1. CuAg3F7 [Cm]: DFT (r2SCAN) vibrational entropy at 50 K 48 J/(mol K), vibrational entropy at 100 K 125 J/(mol K), vibrational entropy at 200 K 255 J/(mol K), vibrational entropy at 298 K 349 J/(mol K), vibrational entropy at 600 K 529 J/(mol K), vibrational entropy at 1000 K 667 J/(mol K)
2. MgSeO3 [Pnma]: DFT (r2SCAN) vibrational entropy at 50 K 3.5 J/(mol K), vibrational entropy at 100 K 17.5 J/(mol K), vibrational entropy at 200 K 55.0 J/(mol K), vibrational entropy at 298 K 88.5 J/(mol K), vibrational entropy at 600 K 162.5 J/(mol K), vibrational entropy at 1000 K 223.0 J/(mol K)
3. BaTe [Pm-3m]: r2SCAN+rVV10 vibrational entropy at 50 K 24.2 J/(mol K), vibrational entropy at 100 K 52.2 J/(mol K), vibrational entropy at 200 K 85.0 J/(mol K), vibrational entropy at 298 K 104.6 J/(mol K), vibrational entropy at 600 K 139.2 J/(mol K), vibrational entropy at 1000 K 164.8 J/(mol K); vs measured: BaTe (Fm-3m): standard entropy 99.6 J/(mol K) (298 K)
4. Cr4GeS8 [F-43m]: DFT (r2SCAN) vibrational entropy at 50 K 17 J/(mol K), vibrational entropy at 100 K 74 J/(mol K), vibrational entropy at 200 K 207 J/(mol K), vibrational entropy at 298 K 313 J/(mol K), vibrational entropy at 600 K 524 J/(mol K), vibrational entropy at 1000 K 686 J/(mol K)
5. AlInS3 [Cmc2_1]: r2SCAN+rVV10 vibrational entropy at 50 K 14.5 J/(mol K), vibrational entropy at 100 K 43.0 J/(mol K), vibrational entropy at 200 K 97.5 J/(mol K), vibrational entropy at 298 K 139.5 J/(mol K), vibrational entropy at 600 K 221.0 J/(mol K), vibrational entropy at 1000 K 283.5 J/(mol K)
6. SrAu3Ge [P4/nmm]: DFT (r2SCAN) vibrational entropy at 50 K 64.5 J/(mol K), vibrational entropy at 100 K 127.5 J/(mol K), vibrational entropy at 200 K 205.5 J/(mol K), vibrational entropy at 298 K 254.0 J/(mol K), vibrational entropy at 600 K 340.0 J/(mol K), vibrational entropy at 1000 K 403.5 J/(mol K)
7. ZnSb2F12 [P-1]: r2SCAN+rVV10 vibrational entropy at 50 K 36 J/(mol K), vibrational entropy at 100 K 111 J/(mol K), vibrational entropy at 200 K 252 J/(mol K), vibrational entropy at 298 K 363 J/(mol K), vibrational entropy at 600 K 594 J/(mol K), vibrational entropy at 1000 K 777 J/(mol K)
8. GaNi2Mg3 [Fd-3m]: DFT (r2SCAN) vibrational entropy at 50 K 9.0 J/(mol K), vibrational entropy at 100 K 45.0 J/(mol K), vibrational entropy at 200 K 118.2 J/(mol K), vibrational entropy at 298 K 171.0 J/(mol K), vibrational entropy at 600 K 271.2 J/(mol K), vibrational entropy at 1000 K 346.8 J/(mol K)
9. Sr3B2O6 [R-3c]: DFT (r2SCAN) vibrational entropy at 50 K 19 J/(mol K), vibrational entropy at 100 K 64 J/(mol K), vibrational entropy at 200 K 152 J/(mol K), vibrational entropy at 298 K 222 J/(mol K), vibrational entropy at 600 K 374 J/(mol K), vibrational entropy at 1000 K 502 J/(mol K)
10. FePdO4 [I41md]: r2SCAN+U vibrational entropy at 50 K 4.2 J/(mol K), vibrational entropy at 100 K 21.0 J/(mol K), vibrational entropy at 200 K 64.8 J/(mol K), vibrational entropy at 298 K 105.0 J/(mol K), vibrational entropy at 600 K 194.4 J/(mol K), vibrational entropy at 1000 K 267.0 J/(mol K)
11. LiCsSeO4 [P31c]: DFT (r2SCAN) vibrational entropy at 50 K 29.4 J/(mol K), vibrational entropy at 100 K 70.7 J/(mol K), vibrational entropy at 200 K 134.4 J/(mol K), vibrational entropy at 298 K 182.7 J/(mol K), vibrational entropy at 600 K 286.3 J/(mol K), vibrational entropy at 1000 K 370.3 J/(mol K)
12. Sn6Ru4Y [I-42m]: DFT (r2SCAN) vibrational entropy at 50 K 50 J/(mol K), vibrational entropy at 100 K 151 J/(mol K), vibrational entropy at 200 K 305 J/(mol K), vibrational entropy at 298 K 407 J/(mol K), vibrational entropy at 600 K 594 J/(mol K), vibrational entropy at 1000 K 733 J/(mol K)
13. Pt2Mn2O7 [Fd-3m]: r2SCAN+U vibrational entropy at 50 K 11 J/(mol K), vibrational entropy at 100 K 47 J/(mol K), vibrational entropy at 200 K 132 J/(mol K), vibrational entropy at 298 K 206 J/(mol K), vibrational entropy at 600 K 368 J/(mol K), vibrational entropy at 1000 K 502 J/(mol K)
14. CuAg2SbS4 [I-42m]: DFT (r2SCAN) vibrational entropy at 50 K 59.2 J/(mol K), vibrational entropy at 100 K 128.0 J/(mol K), vibrational entropy at 200 K 232.8 J/(mol K), vibrational entropy at 298 K 304.8 J/(mol K), vibrational entropy at 600 K 439.2 J/(mol K), vibrational entropy at 1000 K 540.0 J/(mol K)
15. τ-boride Co21V2B6: DFT (r2SCAN) vibrational entropy at 50 K 20 J/(mol K), vibrational entropy at 100 K 133 J/(mol K), vibrational entropy at 200 K 406 J/(mol K), vibrational entropy at 298 K 629 J/(mol K), vibrational entropy at 600 K 1088 J/(mol K), vibrational entropy at 1000 K 1447 J/(mol K)
16. VCsOF3 [Pbam]: r2SCAN+U vibrational entropy at 50 K 25.2 J/(mol K), vibrational entropy at 100 K 63.0 J/(mol K), vibrational entropy at 200 K 126.0 J/(mol K), vibrational entropy at 298 K 172.8 J/(mol K), vibrational entropy at 600 K 266.4 J/(mol K), vibrational entropy at 1000 K 340.2 J/(mol K)
17. Sn2V [Fddd]: DFT (r2SCAN) vibrational entropy at 50 K 15.6 J/(mol K), vibrational entropy at 100 K 44.4 J/(mol K), vibrational entropy at 200 K 87.3 J/(mol K), vibrational entropy at 298 K 115.2 J/(mol K), vibrational entropy at 600 K 166.2 J/(mol K), vibrational entropy at 1000 K 204.3 J/(mol K)
18. Mn2BaAs2 [I4/mmm]: DFT (r2SCAN) vibrational entropy at 50 K 25.5 J/(mol K), vibrational entropy at 100 K 72.0 J/(mol K), vibrational entropy at 200 K 142.5 J/(mol K), vibrational entropy at 298 K 189.0 J/(mol K), vibrational entropy at 600 K 274.0 J/(mol K), vibrational entropy at 1000 K 337.0 J/(mol K)
19. Al2InAs3 [Cc]: r2SCAN+rVV10 vibrational entropy at 50 K 21.0 J/(mol K), vibrational entropy at 100 K 60.6 J/(mol K), vibrational entropy at 200 K 130.8 J/(mol K), vibrational entropy at 298 K 182.4 J/(mol K), vibrational entropy at 600 K 281.4 J/(mol K), vibrational entropy at 1000 K 356.4 J/(mol K)
20. Ge3SiO8 [P3_221]: DFT (r2SCAN) vibrational entropy at 50 K 17 J/(mol K), vibrational entropy at 100 K 56 J/(mol K), vibrational entropy at 200 K 138 J/(mol K), vibrational entropy at 298 K 210 J/(mol K), vibrational entropy at 600 K 373 J/(mol K), vibrational entropy at 1000 K 514 J/(mol K)
21. ThLi2P2 [P-3m1]: DFT (r2SCAN) vibrational entropy at 50 K 10.0 J/(mol K), vibrational entropy at 100 K 34.0 J/(mol K), vibrational entropy at 200 K 87.0 J/(mol K), vibrational entropy at 298 K 128.0 J/(mol K), vibrational entropy at 600 K 209.5 J/(mol K), vibrational entropy at 1000 K 272.0 J/(mol K)
22. phi-Al10Mn3: DFT (r2SCAN) vibrational entropy at 50 K 9 J/(mol K), vibrational entropy at 100 K 61 J/(mol K), vibrational entropy at 200 K 195 J/(mol K), vibrational entropy at 298 K 303 J/(mol K), vibrational entropy at 600 K 515 J/(mol K), vibrational entropy at 1000 K 676 J/(mol K)
23. Ir3Mn [Pm-3m]: DFT (r2SCAN) vibrational entropy at 50 K 12.4 J/(mol K), vibrational entropy at 100 K 46.8 J/(mol K), vibrational entropy at 200 K 102.8 J/(mol K), vibrational entropy at 298 K 139.6 J/(mol K), vibrational entropy at 600 K 207.6 J/(mol K), vibrational entropy at 1000 K 258.4 J/(mol K)
24. BiAlB2O6 [C2]: DFT (r2SCAN) vibrational entropy at 50 K 20 J/(mol K), vibrational entropy at 100 K 56 J/(mol K), vibrational entropy at 200 K 122 J/(mol K), vibrational entropy at 298 K 177 J/(mol K), vibrational entropy at 600 K 305 J/(mol K), vibrational entropy at 1000 K 418 J/(mol K)
25. Ga5P3Te3 [Pmm2]: r2SCAN+rVV10 vibrational entropy at 50 K 48 J/(mol K), vibrational entropy at 100 K 131 J/(mol K), vibrational entropy at 200 K 267 J/(mol K), vibrational entropy at 298 K 363 J/(mol K), vibrational entropy at 600 K 546 J/(mol K), vibrational entropy at 1000 K 684 J/(mol K)
26. Hg3Se2Cl2 [I2_13]: r2SCAN+rVV10 vibrational entropy at 50 K 78.4 J/(mol K), vibrational entropy at 100 K 158.2 J/(mol K), vibrational entropy at 200 K 263.9 J/(mol K), vibrational entropy at 298 K 330.4 J/(mol K), vibrational entropy at 600 K 450.8 J/(mol K), vibrational entropy at 1000 K 539.7 J/(mol K)
27. Mg10Si3O14F4 [Pnnm]: DFT (r2SCAN) vibrational entropy at 50 K 6 J/(mol K), vibrational entropy at 100 K 56 J/(mol K), vibrational entropy at 200 K 232 J/(mol K), vibrational entropy at 298 K 418 J/(mol K), vibrational entropy at 600 K 859 J/(mol K), vibrational entropy at 1000 K 1228 J/(mol K)
28. titanite (TiCaSiO5) [C2/c]: DFT (r2SCAN) vibrational entropy at 50 K 6.4 J/(mol K), vibrational entropy at 100 K 27.2 J/(mol K), vibrational entropy at 200 K 80.8 J/(mol K), vibrational entropy at 298 K 130.4 J/(mol K), vibrational entropy at 600 K 243.2 J/(mol K), vibrational entropy at 1000 K 337.6 J/(mol K); vs measured: TiCaSiO5 (P21/c): standard entropy 129.2 J/(mol K) (298.15 K)
29. Mg2OSe [Pmmn]: DFT (r2SCAN) vibrational entropy at 50 K 5.2 J/(mol K), vibrational entropy at 100 K 23.2 J/(mol K), vibrational entropy at 200 K 62.0 J/(mol K), vibrational entropy at 298 K 93.2 J/(mol K), vibrational entropy at 600 K 156.8 J/(mol K), vibrational entropy at 1000 K 206.4 J/(mol K)
30. KLiPO3F·H2O [P2_1/c]: DFT (r2SCAN) vibrational entropy at 50 K 17 J/(mol K), vibrational entropy at 100 K 55 J/(mol K), vibrational entropy at 200 K 124 J/(mol K), vibrational entropy at 298 K 180 J/(mol K), vibrational entropy at 600 K 305 J/(mol K), vibrational entropy at 1000 K 414 J/(mol K)
31. Bi2Ca [Cmcm]: r2SCAN+rVV10 vibrational entropy at 50 K 33.0 J/(mol K), vibrational entropy at 100 K 71.7 J/(mol K), vibrational entropy at 200 K 119.1 J/(mol K), vibrational entropy at 298 K 148.2 J/(mol K), vibrational entropy at 600 K 199.8 J/(mol K), vibrational entropy at 1000 K 237.9 J/(mol K)
32. Al2SbTe4 [P4/nnc]: r2SCAN+rVV10 vibrational entropy at 50 K 52.5 J/(mol K), vibrational entropy at 100 K 122.5 J/(mol K), vibrational entropy at 200 K 219.1 J/(mol K), vibrational entropy at 298 K 282.8 J/(mol K), vibrational entropy at 600 K 401.1 J/(mol K), vibrational entropy at 1000 K 489.3 J/(mol K)